Simulation summary

Q: What does r2SCAN meta-GGA give for Y2Au3Al5 (Ibam)?
A: The V/N is 19.4 Å3/atom.

Task: estimate the r2SCAN meta-GGA result for Al₅Ag (No. 12).
Answer: V/N 16.2 Å3/atom

Q: What does r2SCAN meta-GGA give for sodium yttrium oxide (No. 15)?
A: The O rms displacement from equilibrium along a, ⟨u_a²⟩^(1/2), at 298 K is 0.077 Å, the root mean square displacement (RMSD) of O along the crystallographic b axis at 298 K is 0.076 Å and the rms displacement of O along c at 298 K is 0.079 Å.

Task: estimate the r2SCAN meta-GGA result for Hf4TiCN4 (I4/m).
Answer: average DOS within approximately ±0.4 eV of the Fermi level 0.306 states/eV per atom

Task: estimate the r2SCAN meta-GGA result for Fe₂NbB (No. 63).
Answer: Nb 4d projected DOS at the Fermi level (states/eV per Nb atom) 0.63, Fe 3d projected DOS at the Fermi level (states/eV per Fe atom) 0.79 and B 2p projected DOS at the Fermi level (states/eV per B atom) 0.14

Q: What does HSE06 hybrid DFT give for Heusler SnPd₂Lu (+2.25% shear strain between [001] and [110])?
A: The computed band gap is 0.00 eV.
In experiments on unstrained SnPd2Lu (BiF3 type, Fm-3m), the band gap is 0 eV (a metal, no gap).

Q: What does r2SCAN+U give for NiGeO₃ (No. 148)?
A: The frequency of the highest phonon mode is 727 cm-1, the maximum longitudinal phonon frequency at the Gamma point is 710 cm-1, the first moment of the normalized phonon density of states is 405 cm-1, the ΘD from the first moment of the phonon DOS is 777 K, the width of the widest forbidden frequency range between phonon bands is 14 cm-1 and the energy of zero-point lattice vibrations is 75.3 meV per atom.

Q: What does r2SCAN+rVV10 with independent particles and HSE06's gap, where absorption reaches 1 per μm give for aluminum telluride (No. 44) (remark: 0.46 eV above the gap)?
A: The threshold energy hν for an absorption coefficient of 1 per micron is 2.15 eV.

Q: What does r2SCAN meta-GGA give for Ga₂RhLa₂ (No. 12)?
A: The ε″ (interband, 3 eV) is 12 and the ε″ (interband, 5 eV) is 7.2.

Task: estimate the r2SCAN+rVV10 result for BaAtF (No. 129).
Answer: electron DOS effective mass 0.52 m_0, 300 K effective density of conduction-band states NC 9.4e+18 cm^-3, energy offset of the second conduction band from the first 0.19 eV, effective mass of holes 1.6 m_0, valence band DOS mass 3.5 m_0 and 300 K effective density of valence-band states NV 1.6e+20 cm^-3

Task: estimate the r2SCAN meta-GGA result for HfZnPN (R-3m).
Answer: me* (∥ ab) 0.60 m_0 and c-axis electron effective mass 1.1 m_0

Task: estimate the r2SCAN+rVV10 result for C₆H₆BrCdNO₃ (No. 2).
Answer: convex hull distance ΔE_hull 164 meV per atom, atomization energy per atom 4.76 eV/atom and density 2.60 g/cm^3